Task: estimate the DFT-PBEsol result for the (10-11) surface of ZrMn6Ge6 in P6/mmm (11.5 Å film).
Answer: electron work function 4.58 eV

Task: estimate the DFT-r2SCAN result for BRu2SrZn2(001) surface in P4/mmm, #123 (outermost layer Zn, subsurface Ru2B).
Answer: electron work function 4.04 eV